Computed values

Compound & Space group & Functional & Remark & Calculated energy difference ΔE (absorption onset minus band gap) [eV] & Direct optical absorption onset E_onset at 10 μm⁻¹ [eV] & 589 nm absorption coefficient due to k-conserving transitions [per μm] & Ideal PCE at 0.5 μm absorber thickness (direct transitions only) [%] \\
\hline
Zn4In2O7 & #194 & r2SCAN shifted to the HSE06 gap & - & 0.06 & 3.54 & 0.00 & 15.5 \\
Ba3GeTe4 & Pmn21 & r2SCAN+rVV10 shifted to the HSE06 gap & - & 0.24 & 2.91 & 0.00 & 11.0 \\
Ba4NiTc2O12 & #166 & r2SCAN+U shifted to the HSE06 gap & - & 0.12 & 2.59 & 0.00 & 13.3 \\
MgPTe3 & C2/m & r2SCAN+rVV10 shifted to the HSE06 gap & - & 0.58 & 2.39 & 1.4 & 15.9 \\
PbBiS2F & #129 & r2SCAN+rVV10 shifted to the HSE06 gap & - & 0.01 & 1.86 & 29 & 31.9 \\
Pd2Te3 & Pmmn & r2SCAN+rVV10 shifted to the HSE06 gap & - & 0.56 & 1.30 & 31 & 11.1 \\
Sb2O5 & Cmmm & r2SCAN shifted to the HSE06 gap & - & 0.88 & 4.45 & 0.51 & 9.9 \\
K3NdHo2Te6 & #12 & r2SCAN+rVV10 shifted to the HSE06 gap & 4f levels left out & 0.91 & 2.91 & 0.00 & 4.5 \\